{"formula": "tetragonal Cd1 Ni8", "sg": "#139", "xc": "r²SCAN", "conventional cell volume [Å³]": 205.9, "number of atoms in the cell": 18}
{"formula": "orthorhombic Al5 Rh3", "sg": "#35", "xc": "PET-MAD-S 1.6 (machine-learned potential)", "conventional cell volume (16 atoms) [Å³]": 225.0}
{"formula": "tetragonal Al1 In1 Na2 Se4", "sg": "#82", "xc": "vdW-DF3-opt2", "conventional cell volume [Å³]": 449.5, "number of atoms in the cell": 16}
{"formula": "orthorhombic Ba5 Cu2 S6", "sg": "#55", "xc": "r2SCAN+rVV10", "conventional cell volume (Z = 2) [Å³]": 735.5}
{"formula": "tetragonal Mg1 Pd2 Y1", "sg": "#123", "xc": "r²SCAN", "conventional cell volume [Å³]": 74.84, "number of formula units Z": 1, "volume per atom [Å³]": 18.71}
{"formula": "FeSi-type RhSn", "xc": "PET-MAD-S 1.6 (machine-learned potential)", "conventional cell volume [Å³]": 136.5, "number of formula units Z": 4, "volume per atom [Å³]": 17.06}
{"formula": "monoclinic Al1 Ga1 O6 Rb6", "sg": "#8", "xc": "SevenNet-l3i5 (machine-learned potential)", "conventional cell volume [Å³]": 582.3, "number of atoms in the cell": 28}
{"formula": "ScF3", "sg": "R-3c", "xc": "GGA-PBE", "conventional cell volume (hexagonal axes) [Å³]": 403.9, "number of atoms in the cell": 24, "volume per atom [Å³]": 16.83}
{"formula": "Pr2MgGe2", "sg": "P4/mbm", "xc": "r²SCAN", "conventional cell volume (10 atoms) [Å³]": 250.5}
{"formula": "tetragonal Au1 Ba1 Sc1", "sg": "#129", "xc": "MACE-MPA-0 (machine-learned potential)", "conventional cell volume [Å³]": 185.6, "number of formula units Z": 2, "volume per atom [Å³]": 30.93}
{"formula": "Ta2Pd3", "sg": "I4/mmm", "xc": "r²SCAN", "conventional cell volume (Z = 2) [Å³]": 158.6, "volume per atom [Å³]": 15.86}
{"formula": "orthorhombic In6 Rh4 Sc3 Zr3", "sg": "#38", "xc": "GGA-PBEsol", "conventional cell volume [Å³]": 619.8, "number of atoms in the cell": 32}